Simulation summary

1. Ag₅Zr₄ (space group I4/mmm): r2SCAN meta-GGA formation energy relative to the convex hull 120 meV atom⁻¹, cohesive energy (E_coh) 4.11 eV atom⁻¹, Fermi-level density of states 0.65 per eV per atom, bare Sommerfeld coefficient 13.86 mJ/(mol K²), mass per unit volume 8.36 g/cm³
2. Fe2Rh5Al (space group Pbam): r2SCAN meta-GGA formation energy relative to the convex hull 51 meV atom⁻¹, cohesive energy (E_coh) 5.39 eV atom⁻¹, Fermi-level density of states 0.58 per eV per atom, bare Sommerfeld coefficient 10.96 mJ/(mol K²), mass per unit volume 10.05 g/cm³
3. AuCoPd₃ (space group Cm): r2SCAN meta-GGA formation energy relative to the convex hull 41 meV atom⁻¹, cohesive energy (E_coh) 4.11 eV atom⁻¹, Fermi-level density of states 0.58 per eV per atom, bare Sommerfeld coefficient 6.80 mJ/(mol K²), mass per unit volume 12.83 g/cm³, ΔH_f (incl. SOC) -0.025 eV atom⁻¹
4. CTiZr (space group C2/m): PBEsol+DMFT electronic heat capacity coefficient 5.082 mJ/(mol K²)
5. AuO (space group C2/c): r2SCAN meta-GGA formation energy relative to the convex hull 4 meV atom⁻¹, cohesive energy (E_coh) 3.25 eV atom⁻¹, Fermi-level density of states 0.19 per eV per atom, bare Sommerfeld coefficient 0.88 mJ/(mol K²), mass per unit volume 11.04 g/cm³, ΔH_f (incl. SOC) -0.132 eV atom⁻¹
6. ErNi₃Si₂ (space group P6/mmm): PBEsol+DMFT electronic heat capacity coefficient 10.974 mJ/(mol K²)
7. Ag₂Ca₂Sn (space group P4/mbm): r2SCAN meta-GGA formation energy relative to the convex hull 82 meV atom⁻¹, cohesive energy (E_coh) 3.04 eV atom⁻¹, Fermi-level density of states 0.38 per eV per atom, bare Sommerfeld coefficient 4.45 mJ/(mol K²), mass per unit volume 5.53 g/cm³, ΔH_f (incl. SOC) -0.412 eV atom⁻¹
8. Mn (space group R-3m), -1% biaxial strain in the (0001) plane: PBEsol+DMFT electronic heat capacity coefficient 5.139 mJ/(mol K²) [expt.: unstrained Mn (cubic): Sommerfeld coefficient = 14 mJ/(mol K²)]
9. B₁₂Y (space group Fm3̄m): r²SCAN, quasi-harmonic to first order, at constant pressure, with the electrons' part, if any C_P (r²SCAN, T = 300 K) 170 J/(mol K)
10. Sb₂Ti₅V (space group P4̄m2): r2SCAN meta-GGA formation energy relative to the convex hull 26 meV atom⁻¹, cohesive energy (E_coh) 4.55 eV atom⁻¹, Fermi-level density of states 1.06 per eV per atom, bare Sommerfeld coefficient 20.00 mJ/(mol K²), mass per unit volume 6.40 g/cm³, ΔH_f (incl. SOC) -0.400 eV atom⁻¹
11. TiVW (space group P4/nmm): r2SCAN meta-GGA formation energy relative to the convex hull 77 meV atom⁻¹, cohesive energy (E_coh) 5.75 eV atom⁻¹, Fermi-level density of states 1.13 per eV per atom, bare Sommerfeld coefficient 8.01 mJ/(mol K²), mass per unit volume 10.18 g/cm³, ΔH_f (incl. SOC) 0.029 eV atom⁻¹
12. MgNi2O4 (space group Pmmn): r²SCAN+U formation energy relative to the convex hull 105 meV atom⁻¹, Fermi-level density of states 0.03 per eV per atom, bare Sommerfeld coefficient 0.49 mJ/(mol K²), mass per unit volume 4.89 g/cm³